21H-SiC (space group P3m1) | hybrid DFT (HSE06) | electronic permittivity 6.42 | refractive index 2.53 | birefringence 0.037 | reflectance below the gap 0.188 | electronic polarisability 3.18 Å³ per formula unit [measured: SiC (3C, F-43m): electronic permittivity = 6.5; SiC (α (4H or 6H)): size of the birefringence = 0.043 (single crystal, at 589 nm); SiC (α, P63mc): refractive index = 2.55]
Ge3SSe4Y8 (space group R-3m) | DFT (r2SCAN) | field gradient Vzz (Ge) -0.75 ×10²¹ V/m² | field gradient's asymmetry (Ge) 0.57 | quadrupole coupling size (Ge) 3.54 MHz | highest NQR line (Ge) 0.574 MHz | field gradient Vzz (S) 1.07 ×10²¹ V/m² | field gradient's asymmetry (S) 0.00
50Ta2O5–30Nb2O5–20Bi2O3 glass (mol%) | r2SCAN+rVV10 (remark: a learned potential made the glass) | density 6.59 g/cm³
Cl6KPb2 (space group P42/mnm) | r2SCAN+rVV10 | energy of formation -1.4 eV per atom
InO6Ra2Ru (space group Fm-3m) | DFT (r2SCAN) | electrons per atom (filled shells, In 5s) 0.5 | band centre from the valence band top (filled shells, In 5s) -6.28 eV | electrons per atom (filled shells, In 5p) 0.7 | band centre from the valence band top (filled shells, In 5p) -4.58 eV | electrons per atom (filled shells, Ru 4d) 5.6 | band centre from the valence band top (filled shells, Ru 4d) -3.99 eV
Y2IrPtSi4 (space group Amm2) | DFT (r2SCAN) | electrons per atom (filled shells, Y 4d) 2.1 | band centre from the Fermi level (filled shells, Y 4d) -2.75 eV | electrons per atom (filled shells, Ir 5d) 8.1 | band centre from the Fermi level (filled shells, Ir 5d) -3.65 eV | electrons per atom (filled shells, Pt 5d) 8.9 | band centre from the Fermi level (filled shells, Pt 5d) -4.78 eV
GdScCl6 (space group C2) | r2SCAN+rVV10 | site moments (Gd) 6.94 μB
monoclinic gallium sesquioxide, v(O)–H(i) | hybrid DFT (HSE06) (remark: the atom fills the vacancy; shallow levels aren't counted) | lowest stable charge 1 e
Ag5GaPd6 (space group Immm) | DFT (r2SCAN) | unscreened plasma energy of free electrons 5.45 eV | least unscreened plasma energy over polarisations 5.34 eV | plasmonic quality −ε1/ε2 at 633 nm 0.44 | sunlight absorbed by an opaque piece 36 % | daylight through a 10 nm film 28 % | width of hyperbolic range 0.00 eV
BiGa31O48 (space group P1), (01-2) surface plane | DFT (r2SCAN) | surface energy 1.2 J/m²
MnO24P6Sb3 (space group P1) | r2SCAN+U | field gradient Vzz (Mn) -9.87 ×10²¹ V/m² | field gradient's asymmetry (Mn) 0.13 | quadrupole coupling size (Mn) 78.8 MHz | highest NQR line (Mn) 23.6 MHz
Ag5Sr4Zn2 (space group P2/m) | DFT (r2SCAN) | width of hyperbolic range 0.00 eV | mean interband ε2 from 800 to 2500 nm 33
AlPd5Ti (space group P4/mmm) | DFT (r2SCAN) | mean Bader basin volume (Ti) 9.7 Å³ | mean Bader basin volume (Pd) 18.4 Å³ | mean Bader basin volume (Al) 5.6 Å³
Bi2InZr2 (space group P4/mbm) | r2SCAN+rVV10 | interband ε2 (0.5 eV) 55 | interband ε2 (0.75 eV) 27 | interband ε2 (1 eV) 18 | interband ε2 (1.25 eV) 22 | interband ε2 (1.5 eV) 25 | interband ε2 (2 eV) 22
hafnium(IV) silicate (space group I41/amd), (110) surface plane, 2 O termination above HfSi, from the bulk band edges | hybrid DFT (HSE06) | surface electron affinity 2.2 eV
Al4Pd3Ru (space group P4/mmm) | DFT (r2SCAN) | elastic constant (C11) 269 GPa | elastic constant (C12) 139 GPa | elastic constant (C13) 146 GPa | elastic constant (C33) 237 GPa | elastic constant (C44) 97.3 GPa | elastic constant (C66) 104 GPa
HfO9Si3Sr (space group P-6c2), H(i), under the most favorable growth conditions for the defect | r2SCAN with HSE06 band edges | formation energy with Fermi level at valence band top (charge +1) -2.13 eV | formation energy with Fermi level at valence band top (charge 0) 3.07 eV | formation energy with Fermi level at valence band top (charge -1) 6.35 eV
NiRhSc (space group Imma) | DFT (r2SCAN) | colour CIELAB (L*) 84 | colour CIELAB (a*) -1 | colour CIELAB (b*) 2 | colour CIELAB (C*) 2
AlCs3Sb2 (space group Ibam) | r2SCAN+rVV10 | mean Bader basin volume (Cs) 42.4 Å³ | mean Bader basin volume (Al) 12.1 Å³ | mean Bader basin volume (Sb) 57.9 Å³
Co6MoTa (space group P-6m2) | DFT (r2SCAN) | plasma frequency 2.84 eV | rms Fermi velocity 2.62 ×10⁵ m/s | resistivity times mean free path 18.3 ×10⁻¹⁶ Ω m² | lowest plasma frequency 2.57 eV | highest plasma frequency 2.96 eV | resistivity times mean free path along best axis 17.1 ×10⁻¹⁶ Ω m²
Br3InK (space group P-3) | r2SCAN+SOC | valence spin splitting 0.00 meV | valence spin splitting coefficient α 0.00 eV Å | conduction spin splitting 0.00 meV | conduction spin splitting coefficient α 0.00 eV Å
Ag4Ba5Zn (space group P4/mmm) | DFT (r2SCAN) | states at the Fermi level per eV per atom of its element (Ba 5d) 1.21 | states at the Fermi level per eV per atom of its element (Ag 4d) 0.035 | states at the Fermi level per eV per atom of its element (Zn 3d) 0.007
TaRu (space group Cmmm) | DFT (r2SCAN) | mean Bader basin volume (Ta) 13.5 Å³ | mean Bader basin volume (Ru) 18.0 Å³
cubic Au(111) with a rhombohedral B13C2(01-12) overlayer, coincidence cell 2 | r2SCAN+rVV10 | work of separation 2.96 J/m² | shortest distance across 2.12 Å | contact potential 0.0355 eV
AlN4Ta3 (space group Pm-3m) | DFT (r2SCAN) | mean ε2 of the transitions between bands from 800 to 2500 nm 36.3 | mean absorption of a small sphere in water from 700 to 1350 nm 0.79 μm² per μm³ | mean absorption of a small sphere in water from 400 to 700 nm 16.6 μm² per μm³
GdNi2Si2 (space group I4/mmm) | DFT (r2SCAN) | states at the Fermi level per eV per atom of its element (Gd 5d) 0.70 | states at the Fermi level per eV per atom of its element (Gd 4f) 0.032 | states at the Fermi level per eV per atom of its element (Ni 3d) 0.76 | states at the Fermi level per eV per atom of its element (Si 3p) 0.35
Au3In5Sn (space group Imm2) | vdW-DF3-opt1 | density of states within about 0.2 eV of the Fermi level 0.341 states/eV per atom
LaCuPI (space group R-3m) | r2SCAN+rVV10 | electron density of states mass 1.9 m_e | effective density of conduction states at 300 K 6.5e+19 per cm³ | distance to the next conduction band 0.62 eV | hole mass 3.1 m_e | hole density of states mass 5.7 m_e | effective density of valence states at 300 K 3.4e+20 per cm³
elpasolite Cs2F6NaSc (space group Fm-3m), O(F) | r2SCAN with HSE06 band edges | emission width at 300 K (electron capture at charge 0) 0.76 eV
Ca2O6RhRu (space group P21/c) | DFT (r2SCAN) | field gradient Vzz (Ca) -2.18 ×10²¹ V/m² | field gradient's asymmetry (Ca) 0.12 | quadrupole coupling size (Ca) 2.15 MHz | highest NQR line (Ca) 0.460 MHz | field gradient Vzz (Rh) 1.43 ×10²¹ V/m² | field gradient's asymmetry (Rh) 0.91
BiInS2Te (space group P21/m) | r2SCAN+rVV10 | mean Bader basin volume (Bi) 25.1 Å³ | mean Bader basin volume (In) 18.6 Å³ | mean Bader basin volume (Te) 45.4 Å³ | mean Bader basin volume (S) 26.3 Å³
monoclinic ZrO2 (space group P21/c), vacancy of Zr next to interstitial H | PBE0 (remark: the host may rearrange around v_Zr–H_i(0)) | metastable transition level above valence band (0/-1) 2.15 eV